{"formula": "tetragonal Zn₂SnO₃", "sg": "I4/mmm", "xc": "SevenNet-l3i5 (machine-learned potential)", "cell volume V [Å³]": 152.3, "number of formula units Z": 2, "volume per atom [Å³]": 12.69}